DFT results

Calculations on Am3Cr4CeO12 (space group #6) with r2SCAN+U yield an electronic density of states at the Fermi level N(EF) of 0.21 per eV per atom, a Sommerfeld parameter γ from the bare DOS at EF of 10.0 mJ/(mol K²) and a density ρ of 9.17 g/cc. With DFT (r2SCAN), we obtain for ordered Mn2In0.5Ga0.5C (space group #187) an E_hull of 28 meV per atom, an atomization energy per atom of 4.28 eV/atom, an electronic density of states at the Fermi level N(EF) of 0.36 per eV per atom, a Sommerfeld parameter γ from the bare DOS at EF of 3.36 mJ/(mol K²) and a density ρ of 7.34 g/cc. With self-consistent phonons (a learned potential corrected by r2SCAN, on DFT's structure as the potential relaxed it when warm), we obtain for PaCaF6 (space group #225) an onset temperature of phonon stability (SCPH, ML potential corrected to r²SCAN) of 0.0 K, an anharmonicity score at 300 K for classical nuclei from SCPH with an r²SCAN-corrected ML potential of 0.30, a lowest cell-doubling ω_static (SCPH, 300 K, r2SCAN-corrected MLP) of 30 cm⁻¹, a lowest static optical phonon frequency at Γ (SCPH, r²SCAN-corrected potential, 300 K) of 33 cm⁻¹, a SCPH lowest static phonon frequency of the superlattice at 300 K with an interatomic potential corrected to the r2SCAN level of 22 cm⁻¹ and a SCPH vibrational entropy S_vib at 300 K (r2SCAN-corrected potential) of 253.6 J/(mol K). Calculations on Zr8Ge2C3N3 (space group #164) with DFT (r2SCAN) yield an E_hull of 82 meV per atom, an atomization energy per atom of 6.94 eV/atom, an electronic density of states at the Fermi level N(EF) of 0.31 per eV per atom, a Sommerfeld parameter γ from the bare DOS at EF of 11.8 mJ/(mol K²) and a density ρ of 6.88 g/cc.